First-principles data

Q: What does derived from the Boltzmann equation for a metal (on r2SCAN's electron-phonon coupling, with PBEsol's spin-orbit correction) give for rock-salt YSb in Fm-3m?
A: The weight resistivity due to phonon scattering (T = 300 K) is 162.5 μΩ cm g/cm³.